compound, space group, method, result
Al2 Nb1 Ta2, P4/mbm, DFT-r2SCAN, conventional cell volume (10 atoms) 169.0 Å³
CsCl-type FeTi, -, DFT-PBEsol, conventional cell volume (2 atoms) 24.71 Å³
Sc1 Ta1, P4/mmm, MACE-MPA-0 (machine-learned potential), conventional cell volume (2 atoms) 40.33 Å³; volume per atom 20.16 Å³
Li1 Na1 Sc2 Se4, P4/mmm, PET-OMAD-S (machine-learned potential), conventional cell volume 162.9 Å³; number of formula units Z 1
Cl2 F1 Pb1, I4/mmm, PET-MAD-S 1.6 (machine-learned potential), conventional cell volume (16 atoms) 524.8 Å³
La3 Rh3 Sb2 Sn1, Amm2, MACE-MPA-0 (machine-learned potential), conventional cell volume (Z = 2) 418.9 Å³
RbSr3AsSe2, P4/mmm, DFT-PBEsol, conventional cell volume (Z = 1) 250.2 Å³
S6 Sn7 Te1, R-3m, PET-MAD-S 1.6 (machine-learned potential), "conventional cell volume (hexagonal axes, 42 atoms) 1081 Å³"
Ni1 P1 V1, Pnma, DFT-r2SCAN, conventional cell volume (12 atoms) 137.5 Å³
Li2Mo4O4(OH)N3, C2/m, r²SCANh, conventional cell volume 576.0 Å³; number of formula units Z 4
indium mononitride, -, RPBE, conventional cell volume (Z = 2) 65.35 Å³
MnPa2O6, C2/c, PBE+U, conventional cell volume 462.6 Å³; number of atoms in the cell 36; volume per atom 12.85 Å³
Fe5 Mo2 P6 W3, Cm, DFT-PBE, conventional cell volume (32 atoms) 415.0 Å³; volume per atom 12.97 Å³
La4Au3Pb, Pmm2, DFT-PBEsol, conventional cell volume (Z = 1) 224.8 Å³; volume per atom 28.10 Å³
ordered GaSe0.5S0.5, R3m, PET-OMAD-S+D3(BJ) (machine-learned potential), "conventional cell volume (hexagonal axes, 12 atoms) 257.3 Å³; volume per atom 21.44 Å³"
ZrTa3C4, C2/m, DFT-PBEsol, conventional cell volume (32 atoms) 362.9 Å³; volume per atom 11.34 Å³
Nb1 W1, Cmme, DFT-r2SCAN, conventional cell volume 134.5 Å³; number of atoms in the cell 8
Sr2TiMoO6, Fm-3m, DFT-HSE06, conventional cell volume (Z = 4) 483.1 Å³; volume per atom 12.08 Å³
In1 Mg1 Rh2, Fm-3m, DFT-r2SCAN, conventional cell volume 249.1 Å³; number of formula units Z 4
Ga3 In1 Se4, P3m1, DFT (LDA), conventional cell volume 199.7 Å³; number of formula units Z 1; volume per atom 24.96 Å³
ScAlP2, P3m1, DFT-PBEsol, conventional cell volume 91.75 Å³; number of formula units Z 1; volume per atom 22.94 Å³
Au1 Cu1 La10, I4/mmm, DFT-PBEsol, conventional cell volume (Z = 2) 730.8 Å³
Ta6SiC2, P-6, DFT-PBEsol, conventional cell volume (9 atoms) 125.7 Å³
strontium cobaltate, C2/m, DFT-r2SCAN, conventional cell volume (60 atoms) 687.0 Å³; volume per atom 11.45 Å³
Os1 S6 Sr2 Ti1, I4/m, DFT-PBE, conventional cell volume (20 atoms) 415.9 Å³
YAg, Pm-3m, r²SCANh, conventional cell volume 47.80 Å³; number of formula units Z 1; volume per atom 23.90 Å³
Ba1 O6 Pb1 Zr2, R3, SevenNet-l3i5 (machine-learned potential), conventional cell volume (hexagonal axes) 499.6 Å³; number of formula units Z 3
chalcopyrite copper thiogallate, -, HSE12s, conventional cell volume (Z = 4) 304.4 Å³; volume per atom 19.02 Å³
Nb1 O6 Pb2 Tl1, Amm2, DFT-PBEsol, conventional cell volume (20 atoms) 305.9 Å³
H5 P3 Si2, R3, DFT-r2SCAN, conventional cell volume (hexagonal axes) 1175 Å³; number of formula units Z 6
sodium hexafluorotantalate, P4_2/mcm, SG4, conventional cell volume 232.4 Å³; number of formula units Z 2
Hf2 N6 Ta1 V3, R32, r²SCAN+SOC, conventional cell volume (hexagonal axes) 356.9 Å³; number of atoms in the cell 36